Calculated properties

GGA-PBEsol gives AlCN<sub>2</sub>Ti<sub>4</sub> in P-6m2 a unit cell volume of 90.72 Å³ and a number of formula units Z of 1.

PET-MAD-S 1.6 (machine-learned potential) predicts that In3AlAs4 in Cm has a unit cell volume of 430.7 Å³ and a number of formula units Z of 2.

GGA-PBE predicts that cubic F<sub>6</sub>MgZr has a unit cell volume of 522.8 Å³, a number of atoms in the cell of 32 and a volume per atom of 16.34 Å³.

r2SCAN0 predicts that Ag8Bi7CrF32 in C2/m has a unit cell volume of 1437 Å³ and a number of atoms in the cell of 96.

HSE03 predicts that Ge<sub>3</sub>Pd<sub>4</sub>Sr<sub>2</sub>Zn in P-4m2 has a unit cell volume of 198.6 Å³ and a number of atoms in the cell of 10.

GGA-PBEsol predicts that pyrite-type As<sub>2</sub>Ni in Pa-3 has a unit cell volume (12 atoms) of 186.3 Å³ and a volume per atom of 15.52 Å³.

GFN1-xTB (tight binding) gives zinc blende GaN in F-43m a unit cell volume of 103.3 Å³, a number of atoms in the cell of 8 and a volume per atom of 12.92 Å³.

r²SCAN gives RuS<sub>4</sub>Sr<sub>2</sub> in I4/mmm a unit cell volume of 319.2 Å³ and a number of atoms in the cell of 14.

DFT-LDA gives AsPu in Fm-3m a unit cell volume (Z = 4) of 185.6 Å³.

GGA-PBEsol predicts that Mo<sub>5</sub>W<sub>3</sub> in P-4m2 has a unit cell volume of 123.7 Å³ and a number of formula units Z of 1.

r2SCAN+rVV10 predicts that OPb in F-43m has a unit cell volume (Z = 4) of 173.8 Å³.

GGA-PBEsol gives Au<sub>7</sub>Li in I4/mmm a unit cell volume of 263.7 Å³ and a number of formula units Z of 2.

PET-OMat-S+D3(BJ) (machine-learned potential) gives Al$_{4}$Te$_{2}$SeS in P3m1 a unit cell volume (8 atoms) of 212.1 Å³.

r²SCAN predicts that Ac<sub>2</sub>In<sub>4</sub>IrTl<sub>4</sub> in P4/mmm has a unit cell volume (Z = 1) of 302.8 Å³.

DFT-LDA predicts that I<sub>2</sub>InTl in P4/mmm has a unit cell volume of 135.3 Å³ and a number of atoms in the cell of 4.

r²SCAN gives HfRhGe in P-62m a unit cell volume (Z = 3) of 146.3 Å³ and a volume per atom of 16.25 Å³.

r2SCAN+rVV10 predicts that Br<sub>6</sub>LaMgRb in P-31c has a unit cell volume (Z = 2) of 662.4 Å³.

GGA-PBEsol predicts that ScAlSi in P-62m has a unit cell volume of 150.9 Å³, a number of atoms in the cell of 9 and a volume per atom of 16.77 Å³.

SevenNet-l3i5 (machine-learned potential) predicts that Ag<sub>2</sub>Se<sub>3</sub>Si in Cmc2<sub>1</sub> has a unit cell volume (24 atoms) of 610.6 Å³ and a volume per atom of 25.44 Å³.

GGA-PBEsol gives Ca<sub>2</sub>LaSe<sub>3</sub> in Immm a unit cell volume of 311.5 Å³ and a number of formula units Z of 2.

PBEsol+D3(BJ)+U gives stannite Cu<sub>2</sub>GeSe<sub>4</sub>Zn a unit cell volume of 327.6 Å³ and a number of formula units Z of 2.

r2SCAN+rVV10 predicts that Ba2Pt in R-3m has a unit cell volume (hexagonal axes, Z = 3) of 399.7 Å³.

PET-MAD-S 1.6 (machine-learned potential) predicts that InN<sub>2</sub>Sc in P3m1 has a unit cell volume of 59.86 Å³ and a number of formula units Z of 1.

r²SCAN predicts that TlAlSiO4 in P21/c has a unit cell volume of 421.7 Å³, a number of formula units Z of 4 and a volume per atom of 15.06 Å³.

r²SCAN gives BeCo<sub>3</sub>Si<sub>4</sub>U<sub>2</sub> in P-4m2 a unit cell volume of 143.7 Å³ and a number of formula units Z of 1.

r²SCAN gives Bi<sub>6</sub>LaLu<sub>2</sub>Y<sub>3</sub> in C2/m a unit cell volume (24 atoms) of 765.9 Å³.

r2SCAN+U predicts that B<sub>3</sub>Fe<sub>2</sub>O<sub>12</sub>Sc<sub>3</sub> in Ia-3d has a unit cell volume of 1422 Å³, a number of formula units Z of 8 and a volume per atom of 8.890 Å³.

GGA-PBE predicts that LaAl4 in I4/mmm has a unit cell volume of 213.2 Å³ and a number of atoms in the cell of 10.

GGA-PBE gives AlCo<sub>2</sub>Ru in Fm-3m a unit cell volume of 200.7 Å³ and a number of atoms in the cell of 16.

GGA-PBEsol gives BiLi<sub>2</sub>NbO<sub>6</sub> in R-3 a unit cell volume (hexagonal axes) of 336.6 Å³ and a number of atoms in the cell of 30.

SevenNet-l3i5 (machine-learned potential) predicts that GePt<sub>2</sub>Si in Pmn2<sub>1</sub> has a unit cell volume of 129.7 Å³ and a number of formula units Z of 2.

r2SCAN+rVV10 gives Bi<sub>2</sub>GeSe<sub>3</sub>Te in R3m a unit cell volume (hexagonal axes) of 594.1 Å³ and a number of formula units Z of 3.